Within r2SCAN meta-GGA, Ag$_2$ClF$_2$ (Fddd) is found to have an electron density-of-states effective mass of 3.7 mₑ, a conduction band effective density of states N$_c$ at 300 K of 1.7e+20 cm⁻³, an energy offset of the next same-spin conduction band of 0.00 eV, a m$_h$* of 2.6 mₑ, a m$_h$* (DOS) of 4.0 mₑ and a valence-band effective DOS at 300 K of 2e+20 cm⁻³.
Within r2SCAN meta-GGA, CsK(BF$_4$)$_2$ (R-3m) is found to have an electron density-of-states effective mass of 0.57 mₑ, a conduction band effective density of states N$_c$ at 300 K of 1.1e+19 cm⁻³, an energy offset of the second conduction band from the first of 1.73 eV, a m$_h$* of 35 mₑ, a m$_h$* (DOS) of 33 mₑ and a valence-band effective DOS at 300 K of 4.7e+21 cm⁻³.
Within r2SCAN meta-GGA, Na$_2$SnH$_2$F$_8$ (C2/m) is found to have an electron density-of-states effective mass of 0.72 mₑ, a conduction band effective density of states N$_c$ at 300 K of 1.5e+19 cm⁻³, an energy offset of the second conduction band from the first of 4.50 eV, a m$_h$* of 8.6 mₑ, a m$_h$* (DOS) of 11 mₑ and a valence-band effective DOS at 300 K of 8.9e+20 cm⁻³.
Within r2SCAN+U, LaMgFeSnO$_6$ (Pc) is found to have an electron density-of-states effective mass of 21 mₑ, a conduction band effective density of states N$_c$ at 300 K of 2.4e+21 cm⁻³, an energy offset of the next same-spin conduction band of 0.00 eV, a m$_h$* of 3.9 mₑ, a m$_h$* (DOS) of 3.8 mₑ and a valence-band effective DOS at 300 K of 1.8e+20 cm⁻³.
CsCeAuTe$_3$ (Cmcm) was studied in r2SCAN+rVV10, where its electron density-of-states effective mass equals 37 mₑ, its conduction band effective density of states N$_c$ at 300 K equals 5.5e+21 cm⁻³, its energy offset of the second conduction band from the first equals 0.00 eV, its m$_h$* equals 1.1 mₑ, its m$_h$* (DOS) equals 2.2 mₑ and its valence-band effective DOS at 300 K equals 8.4e+19 cm⁻³.
CdCo(AsO$_4$)(OH) (Pnma) was studied in r2SCAN+U, where its electron density-of-states effective mass equals 0.36 mₑ, its conduction band effective density of states N$_c$ at 300 K equals 5.3e+18 cm⁻³, its energy offset of the next same-spin conduction band equals 1.65 eV, its m$_h$* equals 3.5 mₑ, its m$_h$* (DOS) equals 7.4 mₑ and its valence-band effective DOS at 300 K equals 5e+20 cm⁻³.
Within r2SCAN+rVV10, ZnC$_6$H$_2$O$_4$N$_2$·2H$_2$O (P-1) is found to have an electron density-of-states effective mass of 2.0 mₑ, a conduction band effective density of states N$_c$ at 300 K of 7e+19 cm⁻³, an energy offset of the second conduction band from the first of 1.17 eV, a m$_h$* of 2.2 mₑ, a m$_h$* (DOS) of 3.3 mₑ and a valence-band effective DOS at 300 K of 1.5e+20 cm⁻³.
AgCrSnSe4 (Imma) was studied in r2SCAN meta-GGA, where its electron density-of-states effective mass equals 0.19 mₑ, its conduction band effective density of states N$_c$ at 300 K equals 2.1e+18 cm⁻³, its energy offset of the next same-spin conduction band equals 0.08 eV, its m$_h$* equals 0.86 mₑ, its m$_h$* (DOS) equals 2.1 mₑ and its valence-band effective DOS at 300 K equals 7.8e+19 cm⁻³.